crystal, symmetry, functional, result
ordered Hf0.5Zr0.5N, P-3m1, PET-OMAD-S (machine-learned potential), volume of the unit cell (8 atoms) 92.30 Å³
ordered Sn0.5Si0.125Ge0.375, R3m, r²SCAN, cell volume V (hexagonal axes) 683.2 Å³; number of atoms in the cell 24
WNb2C2Si, P63/mmc, GGA-PBEsol, volume of the unit cell 149.6 Å³; number of atoms in the cell 12
TiZr3SSe7, P3m1, r²SCAN+D3(BJ), cell volume V 291.2 Å³; number of atoms in the cell 12; volume per atom 24.26 Å³
Si3As2S3, P42/mnm, r²SCAN+rVV10, unit cell volume 1917 Å³; number of atoms in the cell 64
NbW3Pt2Al6, R3m, GGA-PBEsol, volume of the conventional unit cell (hexagonal axes) 530.8 Å³; number of atoms in the cell 36
Sc4IrCu2In, R-3m, GGA-PBEsol, unit cell volume (hexagonal axes) 426.8 Å³; number of atoms in the cell 24
Cd3SbI3, Pm-3m, GGA-PBEsol, unit-cell volume 218.6 Å³; number of formula units Z 1
RbCsCd2As2, P-3m1, SevenNet-l3i5 (machine-learned potential), volume of the conventional unit cell (6 atoms) 214.7 Å³
NdFeCuSi3, P-6m2, PET-OMat-S (machine-learned potential), unit cell volume 90.22 Å³; number of atoms in the cell 6
zinc-blende copper(I) bromide, -, SOGGA, volume of the unit cell (Z = 4) 172.1 Å³
Nd2AlNO3, I4mm, GGA-PBEsol, unit-cell volume 166.2 Å³; number of formula units Z 2; volume per atom 11.87 Å³
AlGa3P3Sb, P3m1, GFN1-xTB (tight binding), unit cell volume 188.6 Å³; number of formula units Z 1
SrNiPtGe2, I-4m2, r²SCAN, volume of the conventional unit cell 189.5 Å³; number of atoms in the cell 10; volume per atom 18.95 Å³
AgNbSe2, P63mc, r²SCAN+D4, conventional cell volume 164.0 Å³; number of formula units Z 2
Ba15MoP48, P1, r²SCANh, unit cell volume (Z = 1) 1606 Å³